{"formula": "La2B3C2", "sg": "P2/m", "xc": "r2SCAN", "mean Bader basin volume (La) [Å³]": 21.7, "mean Bader basin volume (B) [Å³]": 8.3, "mean Bader basin volume (C) [Å³]": 18.1}
{"formula": "NbAgAu", "sg": "P63/mmc", "xc": "PBEsol", "remark": "without LO-TO splitting", "highest zone-center phonon [cm-1]": 206}